Crystal, Space group, Case, Functional, Remark, Result
B2H8KTl, R-3m, -, r²SCAN shifted to the HSE06 gap + spin-orbit coupling, -, refractive index n (λ → ∞) 1.72; ε_inf 2.96; refractive index at a wavelength of 589 nm 1.76; long-wavelength birefringence 0.004; optical birefringence at 589 nm 0.003; V-number 29
magnesium vanadium oxide (MgV5O12), P1, -, r²SCAN+U, -, effective hole mass parallel to b 3.6 m0; hole eff. mass (14° from a) 8.9 m0
lanthanum rhodium iridium germanide (La2Rh3IrGe4), P-4m2, -, DFT (r2SCAN), -, DOS at the Fermi level 0.58 per eV per atom
Cs2CuF6, I4/mmm, "(100) surface, ending in 2 F over Cs2CuF2", DFT (r2SCAN), -, Δz of surface F (positive away from the slab center) -0.15 Å
P2Sc3Te, P-3m1, -, DFT (r2SCAN), -, R(450 nm) 38 %; R(550 nm) 34 %; R(633 nm) 31 %; R(650 nm) 31 %
Hf2Fe3Ir, R-3m, -, r²SCAN + spin-orbit coupling, -, local orbital moment on Fe for spin quantisation along the c axis 0.056 Bohr magnetons; iron orbital moment m_orb for S ∥ a 0.092 Bohr magnetons
cesium thallium gold sulfide (Cs3TlAu6S5), P31m, -, r²SCAN+rVV10, -, E above hull 19 meV per atom; cohesive energy per atom 3.48 eV per atom; ρ 6.88 g/cm^3; ΔHf (incl. SOC) -0.590 eV per atom
C5OZr6, C2/m, -, DFT (r2SCAN), -, mean atomic volume 12.9 Å^3/atom
mercury neptunium tin bromide (HgNpSnBr6), P312, -, r²SCAN+rVV10, -, saturation magnetization 0.10 T
C2CrHf4Te, P-6m2, fixed Hf4AlC2Te cell, DFT (r2SCAN), -, net magnetic moment μ 0.37 Bohr magnetons per atom
Y2AlTe, Cmcm, -, r²SCAN+rVV10, -, R(450 nm) 31 %; R(550 nm) 38 %; R(633 nm) 44 %; R(650 nm) 45 %
Co7Au, Fm-3m, -, DFT (PBEsol), -, softest optical mode frequency at q = 0 (negative if unstable) 90.01 cm⁻¹
tantalum titanium carbide (Ta2Ti3C5), R-3m, "neutral vacant C site (next to 3 Ta and 3 Ti), relative to the pure elements, supercell of 40 atoms", DFT (PBEsol), -, formation energy 0.79 eV
AsBiSc2, R-3m, -, hybrid DFT (HSE06), doubtful: it includes the strain energy of another functional's geometry, formation energy -1.21 eV per atom
beryllium silver tin sulfide (BeAg2SnS4), I-4, -, r²SCAN+D3(BJ), -, computed bandgap 1.47 eV
Cs2RbUCl6, Pmmn, -, r²SCAN+U, -, avg. Bader vol. (Cs) 40.8 Å^3; avg. Bader vol. (Rb) 27.8 Å^3; avg. Bader vol. (U) 21.5 Å^3; avg. Bader vol. (Cl) 36.8 Å^3
Cl4I2ReTl2, C2/m, -, r²SCAN+rVV10, -, 6s orbital population per Tl atom (occupied states) 2.0; VBM-referenced center of mass of the occupied Tl 6s partial DOS -3.99 eV; 6p orbital population per Tl atom (occupied states) 0.8; 5d orbital population per Re atom (occupied states) 5.1; VBM-referenced center of mass of the occupied Re 5d partial DOS -2.95 eV; 5p orbital population per I atom (occupied states) 5.1
BaO6SbTa, P-31c, -, DFT (r2SCAN), -, frequency of the highest polar LO mode 690 cm⁻¹
Au2P2Se6, C2/m, -, r²SCAN+rVV10, -, C11 44.7 GPa; C12 17.1 GPa; C13 6.2 GPa; C22 111 GPa; C23 17.3 GPa; C33 29.9 GPa
BaGeTe2, C2/c, -, r²SCAN+rVV10, -, C44 2.7 GPa; C55 9.2 GPa; C66 25.5 GPa; C15 2.2 GPa; C25 -0.7 GPa; C35 4.6 GPa
AlSe (aluminum monoselenide), R-3m, -, HSE06+D3, -, softest optical mode frequency at q = 0 (negative if unstable) 64.70 cm⁻¹
potassium iridium oxide (K6Ir2O9), Pmmn, -, DFT (r2SCAN), -, largest local moment 0.65 Bohr magnetons; saturation magnetization 0.00 T; energetic preference for ferromagnetism over the lowest-lying alternative ordering -5 meV per magnetic atom
intermetallic Ni2IrPd, Pmmm, -, r²SCAN + spin-orbit coupling, -, m_orb(Ni) for M ∥ b 0.049 Bohr magnetons
strontium hafnium selenide (Sr2HfSe4), Pbam, fixed Sr2HfS4 cell, MGGAC, -, computed Eg^dir 1.462 eV